Li₁₂Ba₆Fe₆InAl₅As₁₆P₂ in #25 by r2SCAN -> volume per atom 20.5 A^3/atom